According to r2SCAN, LaIrGe2 [Immm] has a nearest-neighbour Ir–Ge distance of 2.49 Å, a Ge–Ge nearest-neighbor distance of 2.53 Å, a nearest-neighbour La–Ge distance of 3.05 Å and a nearest-neighbour La–Ir distance of 3.25 Å.

When ThSi2 (P6/mmm) is measured, the formation enthalpy is -174.1 kJ/mol (hexagonal, 298 K). At the OFR2 level, hexagonal ThSi₂ [No. 191] shows an enthalpy of formation of -0.6 eV/atom.

At the r²SCAN+rVV10 with HSE06 band edges level, Zn vacancy in AgCuZnSiTe4 [I-4] (remark: further charges may be stable) shows a number of unpaired spins in charge state -1 of 1 and a number of unpaired spins in charge state -2 of 0.00.

At the HSE06 with independent particles, at long wavelengths level, tetragonal NbTaCu₆Te₈ [No. 115] shows a HSE06 independent-particle birefringence in the long-wavelength limit of 0.000 and a long-wavelength refractive index (HSE06-IPA) of 2.98.

According to r2SCAN, orthorhombic GaZn₂Ca [No. 38] has a gallium electric field gradient (V_zz) of -2.66 ×10²¹ V/m², an asymmetry parameter of the electric field gradient at Ga of 0.26, an absolute value of the nuclear quadrupole coupling constant of gallium of 11.0 MHz and a highest Ga NQR frequency of 5.55 MHz.

According to HSE06, monoclinic C₁₁H₁₁FN₂O [No. 4] has a calculated band gap of 5.0 eV.

According to r2SCAN, Ba4Re2O9(BO3) [Cm] has an avg. Bader charge (Ba) of 1.64 e, an avg. Bader charge (Re) of 2.85 e, an avg. Bader charge (B) of 2.39 e and an avg. Bader charge (O) of -1.22 e.

At the r²SCAN+SOC level, Sr2AlSiP [P21/m] (remark: The undoped crystal's own electrons and holes change the coefficient by 10 μV/K or more up to 10¹⁸ per cm³ at 600 K and up to 10¹⁹ at 900 K, and the second set's often at heavier doping and lower temperature too. Those values hang on the gap, and on giving electrons and holes the same relaxation time. r2SCAN usually makes a gap too narrow. HSE06 gives these bands a gap of 0.73 eV) shows an intrinsic conductivity normalised by the scattering time τ along the axis of highest σ at room temperature of 0.0014 ×10¹⁸ per Ω m s, an intrinsic conductivity normalised by the scattering time τ along the axis of highest σ at 600 K of 0.28 ×10¹⁸ per Ω m s, an intrinsic conductivity normalised by the scattering time τ along the axis of highest σ at 900 K of 2.0 ×10¹⁸ per Ω m s, an electrical conductivity divided by relaxation time (undoped, second-best conducting axis, 300 K) of 0.00041 ×10¹⁸ per Ω m s, an electrical conductivity divided by relaxation time (undoped, second-best conducting axis, 600 K) of 0.073 ×10¹⁸ per Ω m s and an electrical conductivity divided by relaxation time (undoped, second-best conducting axis, 900 K) of 0.47 ×10¹⁸ per Ω m s.

At the r2SCAN level, Hf6C3O2N [C2/m] shows an unscreened Drude ħω_p of 4.98 eV, a smallest principal Drude plasma energy ħω_p of 3.79 eV, a lowest plasmon frequency of 19.19 eV, a −ε_1/ε_2 at 633 nm of 0.81, a solar absorptivity of the opaque material of 33 % and a VLT (10 nm film) of 47 %.

At the r²SCAN+rVV10 level, glassy Zn₀.₇₇W₀.₁₄Ga₀.₀₉O₁.₃₂₅ (remark: a learned potential made the glass) shows an ε_∞ of 4.08 and an ε(0) of 14.6.

According to r2SCAN, tetragonal AgPd₁₂Mn₃ [No. 123] has a nearest-neighbour Mn–Pd distance of 2.74 Å, a Pd–Pd nearest-neighbor distance of 2.75 Å and a nearest-neighbour Pd–Ag distance of 2.77 Å.

According to r2SCAN, BaCdAsF [P4/nmm] has a nearest-neighbour Ba–F distance of 2.66 Å and a nearest-neighbour Cd–As distance of 2.78 Å.